Q: What does SCAN+rVV10 give for Hf5NbPd2 (I4/mmm) (remark: doubtful: it includes the strain energy of another functional's geometry)?
A: The Nb<sub>3</sub>Pd–Hf<sub>3</sub>Pd mixing energy (Cmmm endmembers as reference) is -24.15 meV atom⁻¹.